First-principles data

According to GAM, intermetallic Sc$_4$Ru$_3$Pd in I4/mmm has a unit cell volume (32 atoms) of 551.7 Å³.
According to rVV10, AtIBr$_2$ in Cmc2$_1$ has a unit cell volume of 628.8 Å³ and a number of formula units Z of 4.